Simulation summary

crystal  symmetry  functional  result
Ga2Zn4Ag3  #156  r2SCAN meta-GGA  unit cell volume (9 atoms) 145.1 Å³
Cd4Br5Cl3  #6  PET-OMAD-S+D3(BJ) (machine-learned potential)  unit-cell volume 307.0 Å³; number of formula units Z 1; volume per atom 25.58 Å³